DFT results

[PET-MAD, anharmonic (SCPH), on a structure that the potential relaxed and DFT didn't] Pb2HgS3 (P-3m1), temperature: 600: lowest static phonon frequency in the supercell at 600 K (SCPH, machine-learned potential) = -40 cm-1, SCPH static frequency of the lowest cell-doubling phonon at 600 K with an MLIP = -40 cm-1, lowest static optical phonon frequency at Γ (SCPH, ML potential, 600 K) = 36 cm-1, degree of anharmonicity at 600 K with zero-point vibrations included (SCPH, ML potential) = 0.59, volume at 600 K from SCPH with a machine-learned potential = 25.71 Å³ per atom, MLIP-based SCPH anharmonicity σ at T = 600 K excluding zero-point fluctuations = 0.59